According to r²SCAN, monoclinic Mg3Ag4Ga4 (C2/m, no. 12) has a C11 of 148 GPa, a C12 of 67.2 GPa, a C13 of 39.8 GPa, a C22 of 139 GPa, a C23 of 47.8 GPa and a C33 of 97.3 GPa. According to LDA (VWN), hexagonal KInO2 (P6_3/mmc, no. 194) (remark: doubtful) has a hole effective mass mh* harmonically averaged over directions of 1.704 mₑ.